## monoclinic YPtTiTe5 (P2_1/m, #11)
r2SCAN+rVV10 results
unit cell volume: 1777 Å³
number of atoms in the cell: 64

## monoclinic C3NCl (P2_1/m, #11)
r2SCAN+D4 results
unit cell volume: 175.1 Å³
number of atoms in the cell: 10

## ErTi2Fe9 (R-3m)
r²SCAN results
unit cell volume (hexagonal axes): 496.4 Å³
number of atoms in the cell: 36

## LaNiGe3 (I4mm)
r²SCAN results
unit cell volume: 187.9 Å³
number of atoms in the cell: 10

## Cd3In2Se6 (P3m1)
r2SCAN+rVV10 results
unit cell volume: 306.1 Å³
number of atoms in the cell: 11

## tetragonal LaOs2Zn2C (P4/mmm, #123)
PET-OMat-S (machine-learned potential) results
unit cell volume: 97.38 Å³
number of atoms in the cell: 6

## orthorhombic SnMg3SeTe3 (Pmm2, #25)
r2SCAN+rVV10 results
unit cell volume: 273.6 Å³
number of atoms in the cell: 8

## trigonal Rb3ClBr2 (P-3m1, #164)
r²SCAN results
unit cell volume (6 atoms): 238.0 Å³
volume per atom: 39.66 Å³